{"compound": "VNbO4", "space_group": "P-4m2", "method": "SCAN", "unit cell volume (Z = 1) [Å³]": 59.77}
{"compound": "Sc2Zr2Cd", "space_group": "I4/mmm", "method": "rev-vdW-DF2", "unit cell volume [Å³]": 223.0, "number of formula units Z": 2}
{"compound": "hawleyite (cadmium(II) sulfide)", "method": "PBEsol", "unit-cell volume (8 atoms) [Å³]": 197.6}
{"compound": "chromium gallium carbide MAX phase", "method": "PBEsol", "cell volume V (8 atoms) [Å³]": 85.92}